## In4(P2S6)3 (P21/c)
r2SCAN+rVV10 results
rate of change of the band gap with pressure: 78.2 meV/GPa
computed volumetric deformation potential of the energy gap: -1.87 eV
computed direct band gap deformation potential ∂E_g,dir/∂ln V: -2.45 eV
hydrostatic bulk modulus: 23.9 GPa

## Co1 Li2 O2 Se2 Sr2 (I4/mmm)
HSE results
largest on-site spin moment: 2.449 μ_B

## Y3BiO3 (P-1), S substituting for O (site 3 of 3), 1 in 12
SevenNet-l3i5 (machine-learned potential) results
substitutional energy: 2.43 eV

## Ga1 In4 N5 (R-3m)
PET-MAD-S 1.6 (machine-learned potential) results
lowest optical-branch frequency at the BZ center (negative for an imaginary mode): 73.95 cm-1

## In2Se (P-3m1), on the lattice of In2Te
GGA-PBEsol results
average DOS within approximately ±0.2 eV of the Fermi level: 0.278 states/eV per atom
mean Fermi velocity ⟨v_F⟩: 6.968 10⁵ m/s

## fergusonite LuTaO4 (C2/c), (010) slab, top layer 2 O, then Lu, from the bulk band edges
r²SCAN results
CBM depth below vacuum: 3.38 eV

## H4 Lu2 S2 Sr1 (I4/mmm), +0.5% uniaxial strain along [100]
r2SCAN+D3(BJ) results
E(ε) − E(0): 0.169 meV/atom
uniaxial tensile stress (negative in compression): 0.753 GPa

## NaBC4O8 (Cmcm), (100) surface, ending in O over O and C, from the bulk band edges
HSE results
CBM depth below vacuum: 3.48 eV

## Cr3 O8 P2 (P21/c)
Boltzmann equation in r2SCAN+U results
wave-like tunneling fraction of the lattice thermal conductivity at 300 K from the Boltzmann transport equation with r2SCAN+U: 6.27 %
mean relative phonon linewidth at 300 K (r2SCAN+U): 1.5 %

## YOF (0001) (R-3m)/BN (110) (F-43m) interface
r2SCAN+rVV10 results
ideal work of separation (W_sep): 0.294 J/m^2
shortest interatomic distance across the interface: 2.77 Å
dipole-induced potential shift at the interface: -0.0662 eV

## Fe1 Gd3 O6 (Cmc21)
r2SCAN+U results
specific heat c_v at 298 K: 0.324 kJ/(kg K)

## Ca4 Po3 Te1 (Pm-3m), +2.4% biaxial strain in the (001) plane
HSE results
computed minimum direct band gap: 2.253 eV

## Fe5 Pd4 Ru1 (Cmmm), -3% biaxial strain in the (100) plane, other dimensions held
r²SCAN results
average DOS within approximately ±0.2 eV of the Fermi level: 0.771 states/eV per atom
degree of spin polarisation around E_F: -17.28 %
largest on-site spin moment: 3.080 μ_B

## Mg3 Ni1 O4 (Cmmm)
r2SCAN+U results
energy above the convex hull: 8 meV/atom
ρ_calc: 4.39 g/cc

## NaPb2MnBr8 (P2/m)
r2SCAN+U+rVV10 results
computed E_gap: 0.00 eV

## Dy2 K3 Pm1 S6 (C2/m)
r2SCAN+rVV10 results
electron effective mass along the b axis: 0.50 m_e
effective mass of electrons along the crystallographic a axis: 0.50 m_e
conduction-band effective mass normal to the (001) plane: 0.72 m_e